| Formula | Space group | Functional | Result |
|---|---|---|---|
| MgIr2O6 | P42/mnm | DFT (r2SCAN) | percent change of axes for 1 percent of volume (a) 0.40; percent change of axes for 1 percent of volume (c) 0.21 |
| Ba3(BO3)As | P63/mmc | DFT (r2SCAN) | percent change of axes for 1 percent of volume (a) 0.21; percent change of axes for 1 percent of volume (c) 0.59 |
| TiGe2 | P6222 | DFT (r2SCAN) | percent change of axes for 1 percent of volume (a) 0.37; percent change of axes for 1 percent of volume (c) 0.26 |
| Pd2SmGe2 | I4/mmm | DFT (r2SCAN) | percent change of axes for 1 percent of volume (a) 0.40; percent change of axes for 1 percent of volume (c) 0.20 |
| YAl2N3 | Cmc21 | DFT (r2SCAN) | percent change of axes for 1 percent of volume (a) 0.33; percent change of axes for 1 percent of volume (b) 0.32; percent change of axes for 1 percent of volume (c) 0.35 |
| MoO3 | R3c | DFT (r2SCAN) | percent change of axes for 1 percent of volume (a) 0.47; percent change of axes for 1 percent of volume (c) 0.05 |
| PtLaGe | I41md | DFT (r2SCAN) | percent change of axes for 1 percent of volume (a) 0.41; percent change of axes for 1 percent of volume (c) 0.19 |
| Fe2Sr3O5Cl2 | I4/mmm | r2SCAN+U | percent change of axes for 1 percent of volume (a) 0.13; percent change of axes for 1 percent of volume (c) 0.73 |
| IrBaO3 | C2/c | DFT (r2SCAN) | percent change of axes for 1 percent of volume (a) 0.40; percent change of axes for 1 percent of volume (b) 0.28; percent change of axes for 1 percent of volume (c) 0.33 |
| Bi2Si3O9 | P63/m | DFT (r2SCAN) | percent change of axes for 1 percent of volume (a) 0.26; percent change of axes for 1 percent of volume (c) 0.47 |
| CdCu2SiSe4 | Pmn21 | DFT (r2SCAN) | percent change of axes for 1 percent of volume (a) 0.33; percent change of axes for 1 percent of volume (b) 0.38; percent change of axes for 1 percent of volume (c) 0.29 |
| Cd4TeSe3 | R3m | r2SCAN+rVV10 | percent change of axes for 1 percent of volume (a) 0.34; percent change of axes for 1 percent of volume (c) 0.32 |
| Ti5Sr4Si4O22 | C2/m | DFT (r2SCAN) | percent change of axes for 1 percent of volume (a) 0.50; percent change of axes for 1 percent of volume (b) 0.25; percent change of axes for 1 percent of volume (c) 0.27 |
| GaInCu2S4 | I-42m | DFT (r2SCAN) | percent change of axes for 1 percent of volume (a) 0.31; percent change of axes for 1 percent of volume (c) 0.37 |
| NbFeO4 | C2/m | r2SCAN+U | percent change of axes for 1 percent of volume (a) 0.37; percent change of axes for 1 percent of volume (b) 0.28; percent change of axes for 1 percent of volume (c) 0.35 |
| Mo3W | P2/m | DFT (r2SCAN) | percent change of axes for 1 percent of volume (a) 0.34; percent change of axes for 1 percent of volume (b) 0.33; percent change of axes for 1 percent of volume (c) 0.33 |